| formula | space group | functional | result |
|---|---|---|---|
| Rb2PbMgBr6 | P21/c | r²SCAN+rVV10 | mean atoms-in-molecules (AIM) basin volume for Rb 28.8 Å3; mean atoms-in-molecules (AIM) basin volume for Pb 24.6 Å3; mean atoms-in-molecules (AIM) basin volume for Mg 6.0 Å3; mean atoms-in-molecules (AIM) basin volume for Br 40.5 Å3 |
| C12H36AgBiI12N4 | P-1 | r²SCAN+rVV10 | mean atoms-in-molecules (AIM) basin volume for Ag 23.6 Å3; mean atoms-in-molecules (AIM) basin volume for Bi 24.4 Å3; mean atoms-in-molecules (AIM) basin volume for C 8.8 Å3; mean atoms-in-molecules (AIM) basin volume for N 12.5 Å3; mean atoms-in-molecules (AIM) basin volume for H 5.5 Å3; mean atoms-in-molecules (AIM) basin volume for I 47.6 Å3 |
| hexagonal La3Rh2IrSn3 | P-62m, No. 189 | r2SCAN | mean atoms-in-molecules (AIM) basin volume for La 21.6 Å3; mean atoms-in-molecules (AIM) basin volume for Rh 24.7 Å3; mean atoms-in-molecules (AIM) basin volume for Ir 24.4 Å3; mean atoms-in-molecules (AIM) basin volume for Sn 23.1 Å3 |
| tetragonal Ca2Pd2Au5In | P4/mbm, No. 127 | r2SCAN | mean atoms-in-molecules (AIM) basin volume for Ca 13.2 Å3; mean atoms-in-molecules (AIM) basin volume for Pd 18.0 Å3; mean atoms-in-molecules (AIM) basin volume for Au 23.3 Å3; mean atoms-in-molecules (AIM) basin volume for In 19.1 Å3 |
| wollastonite-1A (CaSiO3) | - | r2SCAN | mean atoms-in-molecules (AIM) basin volume for Ca 12.1 Å3; mean atoms-in-molecules (AIM) basin volume for Si 2.8 Å3; mean atoms-in-molecules (AIM) basin volume for O 17.1 Å3 |
| ZnInBr3 | P1 | r²SCAN+rVV10 | mean atoms-in-molecules (AIM) basin volume for Zn 13.3 Å3; mean atoms-in-molecules (AIM) basin volume for In 33.5 Å3; mean atoms-in-molecules (AIM) basin volume for Br 35.8 Å3 |
| Ba2AlMoO6 | I4/mmm | r²SCAN+U | mean atoms-in-molecules (AIM) basin volume for Ba 19.8 Å3; mean atoms-in-molecules (AIM) basin volume for Al 3.4 Å3; mean atoms-in-molecules (AIM) basin volume for Mo 9.3 Å3; mean atoms-in-molecules (AIM) basin volume for O 12.2 Å3 |
| tetragonal Ba5Rh2Au | I4/mcm, No. 140 | r2SCAN | mean atoms-in-molecules (AIM) basin volume for Ba 32.3 Å3; mean atoms-in-molecules (AIM) basin volume for Rh 32.9 Å3; mean atoms-in-molecules (AIM) basin volume for Au 46.7 Å3 |
| triclinic Ag4CoF7 | P-1, No. 2 | r²SCAN+U | mean atoms-in-molecules (AIM) basin volume for Ag 18.2 Å3; mean atoms-in-molecules (AIM) basin volume for Co 7.2 Å3; mean atoms-in-molecules (AIM) basin volume for F 12.3 Å3 |
| triclinic C24H12B2N4S4 | P-1, No. 2 | r²SCAN+rVV10 | mean atoms-in-molecules (AIM) basin volume for C 10.4 Å3; mean atoms-in-molecules (AIM) basin volume for H 6.4 Å3; mean atoms-in-molecules (AIM) basin volume for B 7.1 Å3; mean atoms-in-molecules (AIM) basin volume for N 21.6 Å3; mean atoms-in-molecules (AIM) basin volume for S 29.3 Å3 |
| HfCo4B | P6/mmm | r2SCAN | mean atoms-in-molecules (AIM) basin volume for Hf 13.3 Å3; mean atoms-in-molecules (AIM) basin volume for Co 11.8 Å3; mean atoms-in-molecules (AIM) basin volume for B 7.7 Å3 |
| orthorhombic La2Ag4Al5 | Immm, No. 71 | r2SCAN | mean atoms-in-molecules (AIM) basin volume for La 23.2 Å3; mean atoms-in-molecules (AIM) basin volume for Ag 24.9 Å3; mean atoms-in-molecules (AIM) basin volume for Al 17.5 Å3 |
| tetragonal YPdAg2 | I4/mmm, No. 139 | r2SCAN | mean atoms-in-molecules (AIM) basin volume for Y 14.3 Å3; mean atoms-in-molecules (AIM) basin volume for Pd 21.5 Å3; mean atoms-in-molecules (AIM) basin volume for Ag 19.8 Å3 |
| tetragonal NdFe2Si2 | I4/mmm, No. 139 | r2SCAN | mean atoms-in-molecules (AIM) basin volume for Nd 18.4 Å3; mean atoms-in-molecules (AIM) basin volume for Fe 13.6 Å3; mean atoms-in-molecules (AIM) basin volume for Si 18.4 Å3 |
| monoclinic MnPd2Te3 | C2/m, No. 12 | r2SCAN | mean atoms-in-molecules (AIM) basin volume for Mn 13.0 Å3; mean atoms-in-molecules (AIM) basin volume for Pd 20.4 Å3; mean atoms-in-molecules (AIM) basin volume for Te 30.7 Å3 |
| TaCo6Ga5 | Cmmm | r2SCAN | mean atoms-in-molecules (AIM) basin volume for Ta 12.9 Å3; mean atoms-in-molecules (AIM) basin volume for Co 12.3 Å3; mean atoms-in-molecules (AIM) basin volume for Ga 11.9 Å3 |